Within r²SCAN, Sn3Ge3Si2 (space group R3m, no. 160) is found to have a volume per atom of 27 Å3/atom.
MnCo2Ga3 (space group P4/mmm) was studied in HSEsol, where its calculated Eg equals 0.0 eV.